monoclinic BaYAgO3 [P21/m, monoclinic]
functional: r2SCAN meta-GGA
nearest-neighbour Ag–O distance: 2.05 Å
nearest-neighbour Y–O distance: 2.19 Å
nearest-neighbour Ba–O distance: 2.51 Å

orthorhombic InSbO4 [Cmmm, orthorhombic]
functional: r2SCAN meta-GGA
bulk modulus: 186 GPa

Nb2C (100) (Pnma) on top of K2PtS2 (011) (Immm)
functional: r²SCAN+rVV10
remark: this method failed a lab check: work of separation
ideal work of separation: 1.12 J/m2

Ag5B3 [I4/mcm], (103) surface
functional: r2SCAN meta-GGA
vacuum work function: 4.58 eV